Simulation summary

r2SCAN+rVV10 run on P4/mmm TiAl(101)/P21 HfZrO4(10-2) [ferroelectric hafnia (210)] junction finished: shortest distance across the interface = 2.06 Å, interfacial dipole = 1.17 eV
r2SCAN+rVV10 run on Fd-3m Pd13Te3(100) on I4/mmm Sr2ZnN2(001) finished: shortest distance across the interface = 2.06 Å, interfacial dipole = 3.13 eV
r2SCAN+rVV10 run on Fm-3m ErSb(100) on I41md NbAs(001) finished: shortest distance across the interface = 2.78 Å
r2SCAN+rVV10 run on P63/mmc Nb2AlC(0001)/R-3m B6As(01-12) junction finished: shortest distance across the interface = 2.36 Å, interfacial dipole = 0.57 eV
r2SCAN+rVV10 run on P63/mmc ZrNi3(10-11)/R-3m Th3N4(0001) junction finished: shortest distance across the interface = 1.93 Å, interfacial dipole = 1.26 eV
r2SCAN+rVV10 run on Im-3m W(110)/Immm Sr2PdO3(001) junction finished: shortest distance across the interface = 1.95 Å, interfacial dipole = 2.78 eV
r2SCAN+rVV10 run on P63/mmc Tc(10-10)/Fm-3m SnTe(100) junction finished: shortest distance across the interface = 2.67 Å, interfacial dipole = 0.30 eV
r2SCAN+rVV10 run on P4/mmm FePd(101) on P42/n Ag4SiO4(110) finished: shortest distance across the interface = 2.05 Å, interfacial dipole = 0.75 eV
r2SCAN+rVV10 run on Fm-3m LaSe(100) on I23 Bi12SiO20(100) finished: shortest distance across the interface = 2.12 Å, interfacial dipole = -1.26 eV
r2SCAN+rVV10 run on Fm-3m ZrC(100)/Fm-3m CaO(100) junction finished: shortest distance across the interface = 2.40 Å, interfacial dipole = 2.15 eV
r2SCAN+rVV10 run on P63/mmc RhTe(10-11)/Pmn21 Cu2MgSiSe4(010) junction finished: shortest distance across the interface = 2.48 Å
r2SCAN+rVV10 run on Fm-3m Pt(100)/I4/mmm Ca4P2O(001) junction finished: shortest distance across the interface = 2.46 Å, interfacial dipole = 3.48 eV
r2SCAN+rVV10 run on I4/mcm W2B(101) on R3m GeTe(11-20) finished: shortest distance across the interface = 2.18 Å, interfacial dipole = -0.0849 eV
r2SCAN+rVV10 run on Pm-3m LuMg(100)/4H SiC(11-20) junction finished: shortest distance across the interface = 2.23 Å, interfacial dipole = -1.98 eV
r2SCAN+rVV10 run on P6/mmm LaGa2(10-11) on I4/mcm SrS2(112) finished: shortest distance across the interface = 2.35 Å, interfacial dipole = 0.16 eV
r2SCAN+rVV10 run on P42/mnm MoO2(100) on P21/c TaON(100) finished: shortest distance across the interface = 2.02 Å, interfacial dipole = 0.49 eV
r2SCAN+rVV10 run on P-3m1 PtSe2(0001)/Fm-3m PbSe(100) junction finished: shortest distance across the interface = 3.50 Å, interfacial dipole = 0.423 eV
r2SCAN+rVV10 run on Fm-3m NiSi2(110)/Ia-3 Dy2O3(110) junction finished: shortest distance across the interface = 1.71 Å, interfacial dipole = 2.24 eV
r2SCAN+rVV10 run on Fm-3m Rh(111)/I-4 BAsO4(100) junction, fit 2 finished: shortest distance across the interface = 2.19 Å, interfacial dipole = 0.0789 eV
r2SCAN+rVV10 run on Fd-3m Si(100)/Fd-3m Ge(100) junction, fit 2 finished: minimum film–substrate interatomic distance = 2.42 Å
r2SCAN+rVV10 run on Fm-3m Pd(100)/Fm-3m SrO(100) junction finished: shortest distance across the interface = 2.32 Å, interfacial dipole = 2.71 eV
r2SCAN+rVV10 run on P63/mmc Be(0001) on P-3m1 CaMg2Bi2(0001) finished: shortest distance across the interface = 2.42 Å, interfacial dipole = 1.83 eV
r2SCAN+rVV10 run on P3121 GeO2(10-10)/Fd-3m Si(110) junction finished: shortest distance across the interface = 1.65 Å
r2SCAN+rVV10 run on R-3m PtTe(0001)/P63/mmc WS2(0001) junction finished: shortest distance across the interface = 3.41 Å, interfacial dipole = -0.03 eV